r²SCAN+rVV10 gives antimony-121 Mössbauer spectra of Sn$_3$Sb$_8$ (tin antimonide) in R$\bar{3}$m, no. 166 a mean isomer shift against InSb of -2.03 mm/s.
r²SCAN gives antimony-121 Mössbauer spectra of Pd$_3$InSb$_2$ (palladium indium antimonide) in P2$_1$/m, no. 11 a mean isomer shift against InSb of -0.59 mm/s.